Compound; Space group; Method; Result
tetragonal Nb2Si; I4/mcm, No. 140; r2SCAN; "conventional cell volume 195.6 Å³; number of formula units Z 4; volume per atom 16.30 Å³"
trigonal SnAu2InBi; P3m1, No. 156; MACE-MPA-0 (machine-learned potential); "conventional cell volume 291.9 Å³; number of formula units Z 2"
tetragonal InGaAl2P4; P-4m2, No. 115; PBE; "conventional cell volume 177.0 Å³; number of formula units Z 1; volume per atom 22.13 Å³"
melilite-type Pr2Be2GeO7; -; r2SCAN; "conventional cell volume 286.6 Å³; number of atoms in the cell 24"